First-principles data

- ordered Si0.5Ge0.5 (space group Pmm2): DFT (PBE) unit cell volume (8 atoms) 175.4 Å³
- TcTeSe (space group F-43m): r2SCAN+rVV10 cell volume (48 atoms) 1070 Å³, volume per atom 22.29 Å³
- Ga2AlAs2Sb (space group I-4m2): PET-MAD-S 1.6 (machine-learned potential) unit-cell volume 297.4 Å³, number of atoms in the cell 12, volume per atom 24.78 Å³
- GaAl2BSb4 (space group Amm2): WC conventional cell volume (16 atoms) 415.5 Å³
- Mg4LaZn3 (space group P4/mmm): DFT (PBEsol) volume of the unit cell (8 atoms) 175.5 Å³
- HfS3 (space group P21/m): r2SCAN+D3(BJ) conventional cell volume 161.9 Å³, number of atoms in the cell 8
- Sc2InN3 (space group Immm): DFT (PBE) unit cell volume 144.3 Å³, number of atoms in the cell 12
- Ag2ZnGeS2Se2 (space group Fmm2): DFT (r2SCAN) volume of the conventional unit cell (32 atoms) 738.7 Å³, volume per atom 23.08 Å³
- Ti3RePd2 (space group P4/mmm): hybrid DFT (HSE06) volume of the conventional unit cell (6 atoms) 92.93 Å³
- BaY (space group P63/mmc): DFT (r2SCAN) unit cell volume 171.3 Å³, number of atoms in the cell 4
- beta-Sn3N4: SevenNet-l3i5 (machine-learned potential) cell volume V 243.3 Å³, number of formula units Z 2, volume per atom 17.38 Å³
- Hf2H4SeS3 (space group Cm): HSE06+D3(BJ) cell volume V 373.3 Å³, number of atoms in the cell 20, volume per atom 18.67 Å³
- double perovskite Ba2CoWO6: PET-OMat-S (machine-learned potential) unit cell volume 557.6 Å³, number of formula units Z 4
- BaTiS3 (space group C2221): DFT (r2SCAN) conventional cell volume (Z = 4) 466.6 Å³, volume per atom 23.33 Å³
- Cs5ScTh(AsO4)4 (space group P3m1): DFT (r2SCAN) unit-cell volume 553.5 Å³, number of formula units Z 1
- GeSi3C4 (space group P63mc): DFT (r2SCAN) cell volume V 171.4 Å³, number of formula units Z 2
- CaTe (space group P63/mmc): DFT (PBEsol) volume of the unit cell (Z = 2) 126.5 Å³
- WMoN2 (space group P-3m1): DFT (r2SCAN) unit cell volume 120.8 Å³, number of formula units Z 3
- ordered Sc0.8Al0.2N (space group C2/m): SevenNet-l3i5+D3(BJ) (machine-learned potential) unit cell volume 213.8 Å³, number of atoms in the cell 20
- GeZrO4 (space group Cmmm): DFT (LDA) unit cell volume 131.9 Å³, number of atoms in the cell 12, volume per atom 10.99 Å³
- YZnGa (space group Imm2): DFT (PBEsol) cell volume (Z = 4) 231.8 Å³
- zinc-blende ScN (space group F-43m): DFT (r2SCAN) unit cell volume (8 atoms) 116.5 Å³, volume per atom 14.56 Å³
- Sc2NS (space group P63/mmc): DFT (r2SCAN) unit-cell volume 114.8 Å³, number of atoms in the cell 8
- Sr3Hf2O7 (space group Ccce): PBE0 volume of the unit cell 698.4 Å³, number of formula units Z 4
- Ru3PtAl4 (space group Pmmm): DFT (PBEsol) cell volume V (8 atoms) 106.8 Å³, volume per atom 13.35 Å³
- Ba2PbTiO6 (space group Fm-3m): DFT (r2SCAN) volume of the conventional unit cell 565.2 Å³, number of formula units Z 4
- ordered Ge0.125Si0.875 (space group R3): DFT (LDA) unit cell volume (hexagonal axes, 24 atoms) 432.9 Å³
- AlSBr (space group P21/m): PET-OMAD-S+D3(BJ) (machine-learned potential) (remark: doubtful: it relaxed to a cell whose proportions differ from the given one's by over 8%) conventional cell volume (Z = 2) 144.6 Å³
- SrPd2Si2 (space group Fddd): DFT (r2SCAN) unit cell volume 792.4 Å³, number of atoms in the cell 40, volume per atom 19.81 Å³
- Li2SrNb2O7 (space group Cmcm): PET-OMat-S (machine-learned potential) unit cell volume (Z = 4) 587.7 Å³
- Ga3Al2N2Sb3 (space group Cm): DFT (LDA) cell volume V (20 atoms) 394.5 Å³, volume per atom 19.73 Å³
- NaLaTc2O6 (space group Pmc21): hybrid DFT (HSE06) unit-cell volume (20 atoms) 238.6 Å³, volume per atom 11.93 Å³